First-principles data

crystal	space group	functional	remark	total magnetization per formula unit [μ_B]
VGaLi₂O₄	I-4, No. 82	hybrid DFT (HSE06)	another spin order may be lower	2.0
Ba2Pd2BBr2	I4/mmm	r2SCAN+rVV10	-	0.00
TmLiF₄	P4/nbm, No. 125	DFT (r2SCAN)	4f moments left out	0.00
Ir₃S₈	R-3, No. 148	DFT (r2SCAN)	-	0.00
MoTa₅B₄	P4/m, No. 83	DFT (PBE)	-	0.00
Sn₃PbCs₈Te₁₂	C2, No. 5	HSE06+D3	-	0.00
tetragonal calcium manganite	-	DFT (r2SCAN)	-	0.00
B2 MnNi	Pm-3m, No. 221	DFT (r2SCAN)	-	4.78
GdZn₂	Fd-3m, No. 227	DFT (PBEsol)	not the ground state	7.28
CuCa₂Si	Amm2, No. 38	DFT (r2SCAN)	-	0.00
Co₃N (tricobalt nitride)	P6₃22, No. 182	SCAN	other calculations of this phase find no net moment	3.56
CaV3O8	C2/m	optB88-vdW	-	0.99
BaSiTeO₆	P312, No. 149	DFT (r2SCAN)	-	0.00
ReLi₂Br₄Cl₂	P-1, No. 2	DFT (PBEsol)	not the ground state	3.00
CsCl-type hafnium nitride	-	DFT (r2SCAN)	-	0.1
Cu₃Co₂	R-3m, No. 166	PBEsol+SOC	other calculations of this phase find no net moment	3.17
OsSi₂ (osmium disilicide)	P4/mmm, No. 123	DFT (r2SCAN)	-	0.00
NbTi₂Zr	Pmm2, No. 25	DFT (r2SCAN)	-	0.00
Tl2CO3	C2/m	r2SCAN+rVV10	-	0.00
NiLuGe₃	Cmmm, No. 65	DFT (r2SCAN)	-	0.00
MoSr₂H₂	Fmmm, No. 69	DFT (PBEsol)	another spin order may be lower	3.95
Ni₄Cu₂Pt	P-1, No. 2	DFT (LDA)	another spin order may be lower	1.98
TaIn₂Cl₆	I4/mmm, No. 139	r2SCAN+rVV10	-	0.00
HfY₂N₃	C2/m, No. 12	DFT (r2SCAN)	-	0.00
AlCu₄Dy	P3m1, No. 156	DFT (r2SCAN)	4f moments left out	0.00
Mn₃Cu₂Te₄	I-42m, No. 121	r2SCAN+rVV10	-	0.00
Cu₂CaO₂	I4₁/amd, No. 141	DFT (r2SCAN)	-	0.00
AlZn₂RbAs₂Se	P4₂/mmc, No. 131	r2SCAN+rVV10	-	0.00
NbCuS₂	Pnma, No. 62	DFT (r2SCAN)	-	0.00
SnSi₉	P2₁, No. 4	r2SCAN+rVV10	-	0.00
BeLiAsO₃	P-1, No. 2	hybrid DFT (HSE06)	-	0.00
YAl	Cmcm	DFT (r2SCAN)	-	0.29